GGA-PBEsol predicts that NiAlP (F-43m) has a volume of the conventional unit cell (Z = 4) of 160.0 Å³ and a volume per atom of 13.33 Å³. GGA-PBEsol gives the lithium bromide LiBr (F-43m) a volume of the conventional unit cell (8 atoms) of 195.8 Å³. r²SCAN+rVV10 predicts that LiOsP (P4/nmm) has a volume of the conventional unit cell (6 atoms) of 91.62 Å³ and a volume per atom of 15.27 Å³. r2SCAN meta-GGA predicts that intermetallic Ca2NiPt3Sn4 (P-4m2) has a volume of the conventional unit cell of 218.0 Å³, a number of atoms in the cell of 10 and a volume per atom of 21.80 Å³. r2SCAN meta-GGA gives FeO2Br (C2/m) a volume of the conventional unit cell of 105.1 Å³, a number of formula units Z of 2 and a volume per atom of 13.13 Å³. r2SCAN meta-GGA predicts that Ta4CrB3 (I4/mcm) has a volume of the conventional unit cell (Z = 4) of 392.3 Å³. SevenNet-0 (machine-learned potential) predicts that Mg2SeTe (Pmn21) has a volume of the conventional unit cell of 243.5 Å³ and a number of formula units Z of 2. BEEF-vdW gives the scandium silver cadmium phosphide ScAgCdP2 (P3m1) a volume of the conventional unit cell (Z = 1) of 99.59 Å³. rSCAN predicts that ZrN (P63/mmc) has a volume of the conventional unit cell (4 atoms) of 47.80 Å³. DFT-LDA predicts that the zinc nitride Zn4N (Pm-3m) has a volume of the conventional unit cell of 65.88 Å³ and a number of atoms in the cell of 5. r²SCAN+U gives the lutetium nickel tantalum oxide Lu3Ni2TaO9 (Cc) a volume of the conventional unit cell of 745.8 Å³ and a number of atoms in the cell of 60. GGA-PBEsol predicts that the titanium nickel silicide TiNiSi2 (Pmn21) has a volume of the conventional unit cell of 101.6 Å³ and a number of formula units Z of 2. GFN1-xTB (tight binding) predicts that Al5InP5Sb (Cm) has a volume of the conventional unit cell of 541.9 Å³ and a number of atoms in the cell of 24. r2SCAN meta-GGA gives intermetallic SrLaCd (P4/mbm) a volume of the conventional unit cell of 455.0 Å³ and a number of atoms in the cell of 12. HSE06 hybrid DFT predicts that Li6TaNb4VCo6Al6 (P1) has a volume of the conventional unit cell (Z = 1) of 311.9 Å³ and a volume per atom of 12.99 Å³. GGA-PBEsol predicts that Ag4Hg2SiGeS6Te2 (Pm) has a volume of the conventional unit cell of 381.0 Å³, a number of atoms in the cell of 16 and a volume per atom of 23.81 Å³. vdW-DF-cx predicts that spinel Ga2ZnO4 has a volume of the conventional unit cell of 585.8 Å³, a number of atoms in the cell of 56 and a volume per atom of 10.46 Å³. r2SCAN meta-GGA predicts that Al9P (P4/m) has a volume of the conventional unit cell (Z = 1) of 157.3 Å³ and a volume per atom of 15.73 Å³. GGA-PBEsol predicts that the calcium aluminum telluride CaAl2Te4 (I422) has a volume of the conventional unit cell of 423.0 Å³ and a number of formula units Z of 2. GGA-PBE gives NbHfSrBaO6 (F-43m) a volume of the conventional unit cell of 565.5 Å³, a number of formula units Z of 4 and a volume per atom of 14.14 Å³. MACE-MPA-0 (machine-learned potential) gives the strontium indium tin oxide SrIn2SnO6 (R-3) a volume of the conventional unit cell (hexagonal axes, Z = 3) of 483.9 Å³ and a volume per atom of 16.13 Å³. DFT-LDA predicts that the barium zirconium titanium oxide Ba2ZrTiO6 (P4/mmm) has a volume of the conventional unit cell of 132.2 Å³, a number of formula units Z of 1 and a volume per atom of 13.22 Å³. r²SCAN+rVV10 predicts that the thallium silver copper telluride TlAg2CuTe2 (C2/m) has a volume of the conventional unit cell of 607.0 Å³ and a number of formula units Z of 4. r²SCAN+rVV10 gives CrTi3C2N2 (P3m1) a volume of the conventional unit cell of 77.04 Å³ and a number of formula units Z of 1. MACE-MPA-0 (machine-learned potential) predicts that PdNiSi2 (Cm) has a volume of the conventional unit cell (8 atoms) of 104.4 Å³ and a volume per atom of 13.05 Å³. Stillinger-Weber (force field) predicts that Zn8SSe2Te5 (Pmm2) has a volume of the conventional unit cell of 414.4 Å³ and a number of formula units Z of 1. r2SCAN meta-GGA gives the yttrium gold silicide YAuSi (P63/mmc) a volume of the conventional unit cell (Z = 2) of 124.1 Å³. SCAN gives infinite-layer SrCuO2 (P4/mmm) a volume of the conventional unit cell (4 atoms) of 52.75 Å³. r2SCAN meta-GGA predicts that the beryllium mercury zinc telluride BeHgZn3Te5 (Imm2) has a volume of the conventional unit cell (20 atoms) of 572.7 Å³. r2SCAN meta-GGA gives intermetallic YMg5Rh6 (Cmmm) a volume of the conventional unit cell (Z = 2) of 374.6 Å³. GGA-PBEsol predicts that intermetallic FeZn2 (Cmcm) has a volume of the conventional unit cell (Z = 4) of 151.4 Å³. r2SCAN meta-GGA gives intermetallic Co2IrPd (R-3m) a volume of the conventional unit cell (hexagonal axes, Z = 3) of 156.1 Å³.